Computed values

Crystal  Space group  Method  Result
PuZn2  Fd-3m  LDA  unit cell volume 407.6 Å³; number of formula units Z 8; volume per atom 16.98 Å³
orthorhombic TiMo  Cmmm, no. 65  r²SCAN  volume of the conventional unit cell (4 atoms) 63.43 Å³
HfZrTi2Ge4Si4  C2  CHGNet 0.3.0 (machine-learned potential)  volume of the conventional unit cell 396.0 Å³; number of formula units Z 2; volume per atom 16.50 Å³
monoclinic Cd4ZnTe5  Cm, no. 8  MACE-MPA-0 (machine-learned potential)  cell volume 705.0 Å³; number of formula units Z 2